Calculated properties

Within HSE06, V(O)-V(O) in argutite (GeO2) (remark: v_O–v_O(+4) may not be converged) is found to have a binding energy E_b (positive if bound) for V(O)²⁺ + V(O)²⁺ ⇌ (V(O)-V(O))⁴⁺ of -0.57 eV.
Within r²SCAN+rVV10, Rb2TeSe [Pnma] is found to have an electric field gradient (EFG) V_zz at rubidium nuclei of 4.05 ×10²¹ V/m², a η_Q(Rb) of 0.69, an absolute value of the nuclear quadrupole coupling constant of rubidium of 13.1 MHz, a frequency of the uppermost Rb NQR line of 7.03 MHz, an electric field gradient (EFG) V_zz at tellurium nuclei of 101 ×10²¹ V/m² and a η_Q(Te) of 0.02.
Within r²SCAN, the La-Mg-Pd-Ga compound La2MgPd4Ga3 [P-4m2] is found to have an electric field gradient (EFG) V_zz at lanthanum nuclei of -4.34 ×10²¹ V/m², a η_Q(La) of 0.44, an absolute value of the nuclear quadrupole coupling constant of lanthanum of 21.6 MHz, a frequency of the uppermost La NQR line of 4.54 MHz, an electric field gradient (EFG) V_zz at magnesium nuclei of 0.49 ×10²¹ V/m² and a η_Q(Mg) of 0.00.
Within r²SCAN+rVV10, Pm-3m CsAu(110) on I-42d CuGaS2(110) is found to have an ideal work of separation (W_sep) of 0.907 J/m2, a minimum distance across the interface d_min of 2.44 Å and an interface dipole Δ of -2.95 eV.
the lanthanum palladium silicide LaPd6Si3 [Cmcm] was studied in r²SCAN, where its theoretical density equals 8.74 g cm⁻³, its decomposition energy ΔE_d (compound minus competing phases) equals 60 meV atom⁻¹, its cohesive energy equals 5.01 eV/atom and its DOS at the Fermi level equals 0.50 per eV per atom.
Within HSE06, the (10-10) facet of Mg-Tl compound Mg2Tl [P-62m] (thickness t = 14.1 Å) (remark: doubtful) is found to have a work function Φ of 3.86 eV.
The (1 0 0) facet of Ag23S8Br8Cl [Pm] was studied in r²SCAN (remark: perhaps lowered by a distortion), where its surface energy γ equals 0.20 J/m2.
Sn5Te6 [R-3m] was studied in HSE06, where its computed band gap in the presence of spin-orbit coupling equals 0.00 eV.
Within SevenNet-0 (machine-learned potential), Co4N [Pm-3m] (+1.5% biaxial strain in the (111) plane) is found to have an elastic strain energy of 3.882 meV atom⁻¹ and an average of the two in-plane principal stresses (tension taken as positive) of 3.883 GPa.
Within r²SCAN, the nickel aluminum germanide Ni8AlGe2 [C2/m] is found to have a mean Bader basin volume V_Bader of Ni of 11.7 Å³, a mean Bader basin volume V_Bader of Al of 5.5 Å³ and a mean Bader basin volume V_Bader of Ge of 12.5 Å³.
Within r²SCAN+rVV10, RuRhSb6 [C2/m] is found to have a ruthenium 4d occupation number per atom of 7.7, an occupied Ru 4d band centre relative to E_F of -1.79 eV, a rhodium 4d occupation number per atom of 8.5, an occupied Rh 4d band centre relative to E_F of -2.47 eV, an antimony 5s occupation number per atom of 1.7 and an occupied Sb 5s band centre relative to E_F of -8.97 eV.
Within r²SCAN, Y6Mg23As [Fm-3m] is found to have an yttrium 4d occupation number per atom of 2.6, an occupied Y 4d band centre relative to E_F of -1.39 eV, an arsenic 4s occupation number per atom of 1.5, an occupied As 4s band centre relative to E_F of -11.15 eV, an arsenic 4p occupation number per atom of 4.0 and an occupied As 4p band centre relative to E_F of -3.15 eV.
Within r²SCAN, Ga2GeO5 [Pnnm] (600 K) is found to have a lattice contribution to the thermal conductivity of 1.9 W m-1 K-1, an isotopically pure lattice thermal conductivity of 2.0 W m-1 K-1, a κ_lat (grain size 100 nm) of 1.8 W m-1 K-1, a phononic thermal diffusivity of 0.64 mm²/s, a constant-volume heat capacity of 3.05 MJ/(m³ K) and a heat-capacity-weighted mean anharmonic linewidth relative to frequency (%) of 7.2.
Valence-band holes in ZrGeTeSe3 [Cmc21] was studied in HSE06 + spin-orbit coupling, where its 300 K Seebeck coefficient when doped to 1e+18 carriers per cubic centimeter equals 408 μV/K, its 300 K Seebeck coefficient when doped to 1e+19 carriers per cubic centimeter equals 217 μV/K and its 300 K Seebeck coefficient when doped to 1e+20 carriers per cubic centimeter equals 72 μV/K.
the yttrium bismuth oxide YBiO4 [P21/c] (600 K) was studied in r²SCAN, where its lattice thermal conductivity along the a axis within a single 100 nm grain equals 1.2 W m-1 K-1, its κ_L along b in a single 100 nm grain equals 1.5 W m-1 K-1 and its single-grain lattice thermal conductivity κ_l (c axis, 100 nm grain) equals 1.6 W m-1 K-1.
Within r²SCAN, the Mg-Ir-Zn compound Mg8IrZn2 [Imm2] is found to have an electric field gradient (EFG) V_zz at zinc nuclei of 2.35 ×10²¹ V/m², a η_Q(Zn) of 0.54, an absolute value of the nuclear quadrupole coupling constant of zinc of 6.94 MHz and a frequency of the uppermost Zn NQR line of 1.98 MHz.
Within HSE06, NaSi3As3 [Pbam] is found to have a computed band gap E_g of 2.02 eV.
cubic HfN(100)/monoclinic InNbO4(010) was studied in r²SCAN+rVV10, where its minimum distance across the interface d_min equals 2.08 Å and its interface dipole Δ equals -1.51 eV.
L12 NiPt3 [Pm-3m] was studied in HSE06 (remark: doubtful), where its net spin moment equals 0.66 μB/atom.
SmCdGa [P-62m] was studied in r²SCAN, where its formation enthalpy equals -0.62 eV/atom.
Within r²SCAN, the barium neodymium zinc sulfide BaNd2ZnS5 [I4/mcm] is found to have an elastic shear modulus of 37.1 GPa, a Young's modulus of elasticity of 94.1 GPa, a Poisson ratio (ν) of 0.27, a theoretical density of 5.09 g cm⁻³, a B of 67.2 GPa and an elastic anisotropy (universal index) of 0.08.
Within PBEsol, Fe6NO [R-3] is found to have an incompressibility of 180 GPa.
ZrPtBe [Pnma] was studied in r²SCAN, where its theoretical density equals 10.82 g cm⁻³, its decomposition energy ΔE_d (compound minus competing phases) equals -13 meV atom⁻¹, its cohesive energy equals 5.97 eV/atom and its DOS at the Fermi level equals 0.52 per eV per atom.
the lutetium molybdenum oxide Lu2MoO5 [C2/m] was studied in r²SCAN, where its net spin moment equals 0.00 μB/atom.
Within r²SCAN, LaCuSi [Immm] is found to have a bulk resistivity times mean free path along the axis where the product is largest of 48.9 ×10⁻¹⁶ Ω m².
The (1 0 2) facet of GaCu2BS4 [I-4] (top layer S, then Cu2GaBS2, from the bulk band edges) was studied in HSE06, where its E_vac − E_VBM equals 6.09 eV.
Within PBEsol, the gallium aluminum arsenide Ga2AlAs3 [I-4m2] (at 1 GPa) is found to have a computed E_g (direct) of 0.926 eV.
the chromium boride CrB [Cmcm] was studied in r²SCAN, where its elastic constant C11 equals 543 GPa, its elastic constant C12 equals 143 GPa, its elastic constant C13 equals 150 GPa, its elastic constant C22 equals 616 GPa, its elastic constant C23 equals 124 GPa and its elastic constant C33 equals 577 GPa.
ThYbGe2O7 [C2] was studied in r²SCAN, where its ε_2^inter(0.5 eV) equals 4.9, its ε_2^inter(0.75 eV) equals 1.6, its ε_2^inter(1 eV) equals 1.6, its ε_2^inter(1.25 eV) equals 1.7, its ε_2^inter(1.5 eV) equals 1.6 and its ε_2^inter(2 eV) equals 1.4.
Pnma Sr2Si(010) on P-1 In4Sn3O12(001) was studied in r²SCAN+rVV10, where its ideal work of separation (W_sep) equals 2.77 J/m2 and its minimum distance across the interface d_min equals 1.68 Å.
Within r²SCAN+rVV10, BiSbTe3 [P2/m] is found to have a volume of 34.2 Å³ per atom.
Within HSE06+D3, a sheet of MgPb2I6 [C2/m] (2 layers) is found to have a computed E_g (direct) of 3.577 eV.